Calculated properties

[r2SCAN] AlV2Zn in No. 123: volume of the unit cell = 57.08 Å³, number of formula units Z = 1, volume per atom = 14.27 Å³